Calculated properties

Q: What does r2SCAN+U+rVV10 give for Cl₆CoTh (space group C2/c) (remark: the magnetic order is undecided)?
A: The max. atomic moment is 2.68 μ_B, the magnetisation μ0M is 0.18 T and the energy advantage of parallel spin alignment over the best alternative arrangement is 0.0 meV per magnetic atom.

Task: estimate the r²SCAN result for ordered MgTe₀.₅Se₀.₅ (space group R3̄m).
Answer: energy above the convex hull 76 meV atom⁻¹, E_coh 3.25 eV atom⁻¹, ρ 4.53 g/cm³ and formation energy per atom including spin-orbit coupling -1.185 eV atom⁻¹